Calculated properties

Ca3C16I2 (R-3m) / r2SCAN+rVV10 / unit cell volume (hexagonal axes, Z = 3): 933.0 Å³
Sr2MnMgO2Se2 (Cm) / HSEsol / cell volume V (Z = 2): 336.1 Å³
RhPtSb2 (P-3m1) / OFR2 / unit cell volume: 78.68 Å³ / number of atoms in the cell: 4
RuCoNi (P3m1) / MACE-MPA-0 (machine-learned potential) / unit cell volume: 36.58 Å³ / number of formula units Z: 1